Calculated properties

* antimony (Sb) (space group Imm2, No. 44): r2SCAN+rVV10 unit-cell volume (12 atoms) 405.4 Å³
* Y2S3 (space group Fddd): PET-OMAD-S (machine-learned potential) unit-cell volume 2005 Å³, number of formula units Z 16
* IrGe (iridium germanide) (space group R-3m, No. 166): AM05 unit-cell volume (hexagonal axes, Z = 6) 198.0 Å³
* In3Al2P3As2 (space group R3m, No. 160): GGA-PBEsol unit-cell volume (hexagonal axes) 730.2 Å³, number of formula units Z 3, volume per atom 24.34 Å³
* Nb2WMo intermetallic (space group Cmmm, No. 65): GGA-PBEsol unit-cell volume 130.9 Å³, number of formula units Z 2
* Y4SbTe3 (space group Cmmm, No. 65): r2SCAN meta-GGA unit-cell volume 472.3 Å³, number of formula units Z 2
* AcInOS2 (space group P4/nmm, No. 129): MACE-MPA-0 (machine-learned potential) unit-cell volume (10 atoms) 226.8 Å³
* zirconium trichloride (ZrCl3) (space group P6_3/mcm, No. 193): HSE06+D3 unit-cell volume (8 atoms) 204.2 Å³
* Ba2ZnTeO6 (space group R-3m, No. 166): r2SCAN meta-GGA unit-cell volume (hexagonal axes) 846.6 Å³, number of atoms in the cell 60
* TaMnSi (tantalum manganese silicide) (space group P-62m, No. 189): r2SCAN meta-GGA unit-cell volume 126.4 Å³, number of formula units Z 3, volume per atom 14.04 Å³
* BeCd2Zn5S8 (beryllium cadmium zinc sulfide) (space group R3m, No. 160): MACE-MPA-0 (machine-learned potential) unit-cell volume (hexagonal axes) 1002 Å³, number of formula units Z 3, volume per atom 20.87 Å³
* Cd7In2Te10 (space group C2): r2SCAN+rVV10 unit-cell volume (Z = 4) 2654 Å³, volume per atom 34.92 Å³
* CsAgSe (cesium silver selenide) (space group I4/mmm, No. 139): HSE06 hybrid DFT unit-cell volume 1113 Å³, number of atoms in the cell 24
* Ag4SnSe5 (silver tin selenide) (space group I4/m, No. 87): optB86b-vdW unit-cell volume (20 atoms) 429.4 Å³, volume per atom 21.47 Å³
* RbLiMnCl4 (rubidium lithium manganese chloride) (space group P2_1/m, No. 11): r2SCAN+U+rVV10 unit-cell volume 339.9 Å³, number of atoms in the cell 14
* TaNb3As2Bi2 (space group Cm, No. 8): GGA-PBEsol unit-cell volume 314.4 Å³, number of formula units Z 2
* MgLaAgGa2 (space group I-4m2): PET-MAD-S 1.6 (machine-learned potential) unit-cell volume (10 atoms) 215.3 Å³
* Al2SSe2 (space group Imm2, No. 44): PET-OMAD-S (machine-learned potential) unit-cell volume 236.0 Å³, number of formula units Z 2, volume per atom 23.60 Å³
* cadmium selenide (CdSe) (space group P3_221, No. 154): PET-MAD-S 1.6+D3(BJ) (machine-learned potential) unit-cell volume (6 atoms) 148.5 Å³
* Ca3ZrO5 (space group Pmc21): r2SCAN meta-GGA unit-cell volume 973.4 Å³, number of atoms in the cell 72, volume per atom 13.52 Å³
* magnesium sulfide (MgS) (space group R3m, No. 160): r2SCAN+D3(BJ)-ATM unit-cell volume (hexagonal axes, Z = 9) 403.3 Å³
* LiTlZrF6 (space group P312): PET-OMat-S (machine-learned potential) unit-cell volume 161.5 Å³, number of atoms in the cell 9
* Ag2Hg6BiSbO12 (space group R-3): SCAN+rVV10 unit-cell volume (hexagonal axes, 66 atoms) 1022 Å³
* Sc4Te5S (space group C2/m): r2SCAN+rVV10 unit-cell volume 552.2 Å³, number of formula units Z 2
* K2CdSiTe4 (space group I-42m, No. 121): r2SCANh unit-cell volume (Z = 2) 537.9 Å³
* Zr3O (zirconium oxide) (space group R-3c, No. 167): rSCAN unit-cell volume (hexagonal axes, 24 atoms) 430.5 Å³, volume per atom 17.94 Å³
* CdBiO2Br (space group P2_1/m, No. 11): GGA-PBEsol unit-cell volume 199.1 Å³, number of formula units Z 2
* Ce2GaSb4As (space group I4mm): PET-OMat-S (machine-learned potential) unit-cell volume 400.2 Å³, number of formula units Z 2
* HgZn2S3 (mercury zinc sulfide) (space group Cmc2_1, No. 36): HSE06+D3 unit-cell volume (24 atoms) 502.1 Å³
* LaRuSi3 (space group I4mm): GGA-PBEsol unit-cell volume 177.1 Å³, number of formula units Z 2
* Sr5CaGe2O2 (space group I4/mmm, No. 139): r2SCAN+rVV10 unit-cell volume 490.7 Å³, number of atoms in the cell 20
* Zr2AuAg intermetallic (space group Pmm2, No. 25): GGA-PBEsol unit-cell volume (4 atoms) 75.88 Å³, volume per atom 18.97 Å³